crystal; functional; remark; result
trigonal La2O3(0001) covered by Au(111); r2SCAN+rVV10 with HSE06 band edges; this method failed a lab check: a barrier's change between two metals on one substrate; "electron barrier 2.95 eV; hole barrier 2.32 eV"
VIr3 on Si(110); r2SCAN with HSE06 band edges; this method failed its lab check; "electron barrier 0.67 eV; hole barrier 0.45 eV"
La(001) on Sn-ended SrSnO3(010) (orthorhombic perovskite structure); r2SCAN+rVV10 with HSE06 band edges; the interface didn't stay intact; electron barrier -0.38 eV
IrGe in contact with ZnO(000-1); r2SCAN with HSE06 band edges; this method failed its lab check; "electron barrier -0.21 eV; hole barrier 2.71 eV"